cubic perovskite CdCsF3 [Pm-3m, no. 221]; MS-B86bl; cell volume V (Z = 1) 96.31 Å³
Sn3N4 [I-43d, no. 220]; GGA-PBE; cell volume V 432.3 Å³; number of formula units Z 4; volume per atom 15.44 Å³